DFT results

At the r2SCAN level, Mg₂Zn₃SeS₄ in #119 (remark: signs depend on the cell's orientation) shows a piezoelectric strain coefficient (d15) of -7.4 pC/N and a piezoelectric strain coefficient (d31) of -1.7 pC/N.

According to r2SCAN, SrGe₃S₄ in #6 (remark: signs depend on the cell's orientation) has a piezoelectric strain coefficient (d11) of 1.5 pC/N, a piezoelectric strain coefficient (d12) of -3.9 pC/N, a piezoelectric strain coefficient (d13) of -4.6 pC/N, a piezoelectric strain coefficient (d15) of -4.9 pC/N, a piezoelectric strain coefficient (d24) of 3.2 pC/N and a piezoelectric strain coefficient (d26) of -6.0 pC/N.

At the r2SCAN+rVV10 and r2SCAN level, Sn₄Se₃S in #6 (remark: signs depend on the cell's orientation) shows a piezoelectric strain coefficient (d31) of -6.4 pC/N, a piezoelectric strain coefficient (d32) of 0.9 pC/N, a piezoelectric strain coefficient (d33) of 7.9 pC/N and a piezoelectric strain coefficient (d35) of 1.1 pC/N.

At the r2SCAN level, Al11O15N in P1 (remark: signs depend on the cell's orientation) shows a piezoelectric strain coefficient (d11) of 0.0 pC/N, a piezoelectric strain coefficient (d12) of 0.0 pC/N, a piezoelectric strain coefficient (d13) of 0.1 pC/N, a piezoelectric strain coefficient (d14) of 0.0 pC/N, a piezoelectric strain coefficient (d15) of -0.2 pC/N and a piezoelectric strain coefficient (d16) of 2.0 pC/N.